First-principles data

Q: What does r2SCAN shifted to the HSE06 gap+SOC give for rhombohedral Cl3 Rh1 Te6 (R-3c, no. 167)?
A: The calculated offset of the absorption onset above the band gap is 0.25 eV, the E_onset (direct absorption, α = 10/μm) is 2.04 eV, the α_dir(589 nm) is 11 per μm and the ideal PCE at 0.5 μm absorber thickness (direct transitions only) is 26.1 %.

Q: What does DFT-r2SCAN give for orthorhombic Ti-Ni-Pt compound Ti3Ni3Pt2 (Pmmm, no. 47)?
A: The color coordinate L* is 81, the CIELAB a* (+ red, − green) is 2, the CIELAB b* is 0.00 and the C* is 2.

Task: estimate the DFT-r2SCAN result for La3ZnAl2 (P4/mmm).
Answer: bulk modulus 49 GPa

Q: What does DFT-r2SCAN give for GdAg2In (Fm-3m)?
A: The logarithmic volume derivative of the magnetic moment is 0.05 and the bulk modulus is 82.5 GPa.

Q: What does DFT-r2SCAN give for triclinic Pd-Cu compound Pd2Cu13 (P-1, no. 2)?
A: The DOS(EF) is 0.32 per eV per atom.

Q: What does DFT-r2SCAN give for Sc2Mg2Pt3 (I4/mmm)?
A: The D_calc is 9.91 g/cm3, the energy relative to competing phases is 17 meV atom⁻¹, the atomisation energy per atom is 5.13 eV atom⁻¹ and the D(EF) is 0.35 per eV per atom.

Q: What does r2SCAN+U+rVV10 give for CsAgMoCl6 (P312)?
A: The enthalpy of formation is -1.24 eV atom⁻¹.

Q: What does HSE06+BSE give for trigonal scandium gallium aluminum nitride ScGa2AlN4 (P3m1, no. 156) (-4.5% biaxial strain parallel to (0001), zero out-of-plane strain)?
A: The binding energy of the first direct exciton is 0.376 eV, the lowest bright exciton energy is 3.885 eV and the BSE refractive index at 589 nm is 2.395.

Task: estimate the r2SCAN+rVV10 shifted to the HSE06 gap result for monoclinic C18H12N2NiS2 (P21/c, no. 14).
Answer: calculated offset of the absorption onset above the band gap 0.24 eV, E_onset (direct absorption, α = 10/μm) 2.27 eV, α_dir(589 nm) 3.2 per μm and ideal PCE at 0.5 μm absorber thickness (direct transitions only) 20.6 %

Task: estimate the r2SCAN+SOC result for AuInI4 (I-4).
Answer: valence-band split-off energy 0.51 eV, valence-band spin splitting 4 meV, valence-band spin-splitting strength αv 0.16 eV Å, conduction-band spin splitting Δc 5 meV and conduction band spin splitting parameter αc 0.19 eV Å

Task: estimate the DFT-r2SCAN result for a (001) slab of tetragonal lutetium iron silicide LuFe2Si2 (I4/mmm, no. 139) (top layer a half-occupied layer of Lu, then Si).
Answer: perpendicular relaxation of the outermost lutetium atoms away from the slab's central plane -0.30 Å

Q: What does optB88-vdW give for trigonal lutetium nitride Lu2N (P-3m1, no. 164) (keeping the Y2N lattice)?
A: The DOS near EF (about ±0.2 eV) is 1.002 states/eV per atom and the mean carrier speed at the Fermi energy is 2.811 10⁵ m/s.

Task: estimate the DFT-r2SCAN result for orthorhombic In1 Pd2 Rh1 Sn2 Y3 (Amm2, no. 38).
Answer: reflectance trough wavelength 440 nm and R at the reflectance dip 46 %

Q: What does r2SCAN+rVV10 give for triclinic cesium tin sulfide CsSnS3 (P-1, no. 2)?
A: The nearest-neighbour S–S distance is 2.10 Å, the minimum tin–sulfur bond distance d_min is 2.42 Å and the minimum cesium–sulfur bond distance d_min is 3.49 Å.

Task: estimate the PBEsol+DMFT result for WCr (P4/nmm).
Answer: largest screened d-shell local moment in the paramagnetic phase 0.126 Bohr magnetons, largest instantaneous d-shell moment m_inst 1.911 Bohr magnetons and QP mass enhancement 1.167

Q: What does DFT-r2SCAN give for a (11-20) slab of hexagonal Ba3 O12 Sc2 Te2 (P-6m2, no. 187)?
A: The surface ionisation energy is 5.94 eV.

Q: What does r2SCAN+rVV10 with HSE06 band edges give for the point defect Sb_{Ga} in tetragonal As1 Ga2 Sb1 (I-42d, no. 122)?
A: The zero-phonon line (ZPL) for hole capture at q = 0 is 0.68 eV, the Franck-Condon shift dFC for capture of a hole by a center of charge 0 is 0.22 eV, the mean phonon energy ħω for hole capture at q = 0 is 16 meV, the S (Huang–Rhys, lower bound) for h⁺ capture at q = 0 is 13.7, the classical nonradiative hole-trapping barrier (defect charge 0 before capture) is 0.25 eV and the peak emission energy Eem for hole capture at charge 0 (if radiative) is 0.47 eV.

Q: What does DD-RSH-CAM give for the point defect Tl_{Pb} in monoclinic Ge1 O5 Pb3 (P21, no. 4) (position 2a, x/a = 0.01, y/b = 0, z/c = 0.02)?
A: The donor level (+1/0) above Ev is 0.96 eV, the donor level (+1/0) below Ec is 3.00 eV, the acceptor level (0/−1) above Ev is 1.30 eV and the acceptor level (0/−1) below Ec is 2.65 eV.

Task: estimate the DFT (LDA) result for L21 Cu2NiSn.
Answer: total magnetic moment per atom 0.00 μB per atom

Q: What does the study of adsorption in HSE06 (starting from r2SCAN's structures) give for a (103) slab of tetragonal barium zinc germanide Ba2Zn3Ge5 (P-4m2, no. 115) (remark: on one of two sides that nearly tie)?
A: The H adsorption energy (HSE06) is -0.20 eV.

Q: What does r2SCAN+rVV10 give for monoclinic Sn-Bi compound Sn4Bi (P21/c, no. 14)?
A: The free-carrier plasma energy without interband screening is 6.61 eV, the unscreened plasma energy (minimum over polarisation directions) is 6.41 eV, the energy of the lowest plasmon mode is 13.73 eV, the plasmonic figure of merit −ε′/ε″ at 633 nm is 1.7, the opaque-surface solar absorptance α_sol is 14 % and the daylight transmission at 10 nm thickness is 15 %.

Task: estimate the G₀W₀@r2SCAN, with spin-orbit coupling where it matters, averaged at 300 K, over all directions result for rhombohedral LaAlO3 (R-3c, no. 167).
Answer: avg. mh* at the G0W0 level 1.67 m_e

Task: estimate the DFT-r2SCAN result for cubic francium sodium cadmium fluoride Fr2NaCdF6 (Fm-3m, no. 225).
Answer: absorptive part of the interband relative permittivity at 3 eV 0.00 and absorptive part of the interband relative permittivity at 5 eV 0.00

Q: What does optB88-vdW give for SrLaZn2Si2 (P-3m1)?
A: The mean atomic volume is 23.4 Å3/atom.

Task: estimate the DFT-PBEsol result for the point defect As_{i}⁰ in monoclinic indium aluminum arsenide InAl5As6 (C2, no. 5) (48-atom supercell, elemental reference states).
Answer: energy of formation 2.86 eV

Q: What does derived from AMSET without the carriers' screening of phonons (r2SCAN's bands fitted to HSE06's, with spin-orbit coupling), and from the phonons' Boltzmann equation (r2SCAN) give for cubic Li-Ti-Pd-In compound LiTiPdIn (F-43m, no. 216) (temperature: 600, bands: hse06, carriers: holes, doping: 19)?
A: The maximum p-type thermoelectric figure of merit at 600 K (κL scaled from 300 K) is 1.02.

Task: estimate the DFT-PBEsol result for orthorhombic vanadium molybdenum oxide V2MoO8 (Cmm2, no. 35) (uniaxial strain ∥ [100]: +2%, transverse dimensions constant).
Answer: calculated energy gap 0.79 eV

Task: estimate the DFT-r2SCAN result for monoclinic tin vanadium oxide SnV4O12 (C2, no. 5) (T/K = 300).
Answer: cutoff frequency for 90% of the phonon heat transport 729 cm^-1

Q: What does r2SCAN with HSE06 band edges give for O vacancy in ZnGa3ON3 (P1) (site 1a at 0.48 0.48 0.7, in equilibrium with the phases into which the crystal would decompose) (remark: further charges may be stable)?
A: The formation energy with the Fermi level at midgap is 1.55 eV.

Task: estimate the DFT-HSE06 result for shandite-type Ni3Pb2Se2 (R-3m).
Answer: largest unsigned sphere-projected magnetic moment among nickel sites 0.53 Bohr magnetons

Task: estimate the r2SCAN with HSE06 band edges result for In on Cd's site in zinc-blende CdS (F-43m) (in the growth that favours it most) (remark: further charges may be stable).
Answer: formation energy with the Fermi level at midgap -0.66 eV

Q: What does DFT-PBEsol give for orthorhombic Na1 O3 Sb1 (Cmcm, no. 63) (uniaxial strain ∥ [010]: +2%)?
A: The electron effective mass m* is 0.49 m_e.